Computed values

Task: estimate the r2SCAN meta-GGA result for monoclinic Y4Zr5W2C8 (space group C2/m).
Answer: volume of the conventional unit cell (Z = 2) 625.1 Å³

Task: estimate the r2SCAN meta-GGA result for tetragonal CeTiGe (space group P4/nmm).
Answer: unit cell volume (6 atoms) 136.4 Å³

Task: estimate the PET-OMat-S (machine-learned potential) result for hexagonal NiIn2SnO6 (space group P-6m2).
Answer: unit cell volume 130.5 Å³, number of formula units Z 1 and volume per atom 13.05 Å³

Task: estimate the PET-OMAD-S (machine-learned potential) result for orthorhombic Mg4LaZn (space group Pmma).
Answer: unit cell volume (12 atoms) 284.5 Å³

Q: What does r²SCAN+rVV10 give for tetragonal Pb2ZnF6 (space group I4/mmm)?
A: The unit cell volume (18 atoms) is 242.6 Å³.

Task: estimate the GGA-PBE result for Sc7AlN8 (space group P2/m).
Answer: unit cell volume 178.9 Å³ and number of formula units Z 1

Task: estimate the Stillinger-Weber (force field) result for trigonal Hg6SSe5 (space group P3m1).
Answer: unit cell volume (Z = 1) 331.3 Å³

Q: What does vdW-DF2 give for Li4NH (space group I41/a)?
A: The unit cell volume is 244.4 Å³, the number of atoms in the cell is 24 and the volume per atom is 10.18 Å³.

Task: estimate the BLYP result for tetragonal HfZr3P2 (space group I4mm).
Answer: unit-cell volume (12 atoms) 230.6 Å³ and volume per atom 19.22 Å³

Q: What does GGA-PBEsol give for orthorhombic Ru3Ir5 (space group Amm2)?
A: The cell volume (16 atoms) is 220.5 Å³.

Task: estimate the r2SCAN meta-GGA result for tetragonal Zr2Mn2Ge2C (space group I4/mmm).
Answer: unit cell volume (Z = 2) 216.7 Å³

Q: What does r2SCAN meta-GGA give for orthorhombic CoSi2 (space group Pnnm)?
A: The cell volume is 78.70 Å³ and the number of atoms in the cell is 6.

Task: estimate the rev-vdW-DF2 result for monoclinic Nb2MoWSe8 (space group Pm).
Answer: cell volume V 252.5 Å³ and number of formula units Z 1

Task: estimate the rVV10 result for cubic Nb12Cu3Pb (space group Fm-3).
Answer: unit cell volume 1142 Å³, number of formula units Z 4 and volume per atom 17.84 Å³

Q: What does DFT-LDA give for L12 Pt3In (space group Pm-3m)?
A: The cell volume is 62.32 Å³, the number of formula units Z is 1 and the volume per atom is 15.58 Å³.

Task: estimate the r²SCAN+rVV10 result for MgNi4Zn5Ge2 (space group Imma).
Answer: volume of the unit cell 629.8 Å³, number of formula units Z 4 and volume per atom 13.12 Å³